* trigonal In₃AsSb₂ (space group No. 164): DFT (PBEsol) cell volume V 155.1 Å³, number of formula units Z 1, volume per atom 25.85 Å³
* ZrNbSe4 (space group P2/m): r²SCAN+rVV10 cell volume V (Z = 1) 141.8 Å³
* hexagonal V₃Pd₄ (space group No. 191): PET-MAD-S 1.6 (machine-learned potential) cell volume V 99.79 Å³, number of atoms in the cell 7, volume per atom 14.26 Å³
* tetragonal Nb₃MoRu₂ (space group No. 123): DFT (PBEsol) cell volume V (6 atoms) 94.44 Å³, volume per atom 15.74 Å³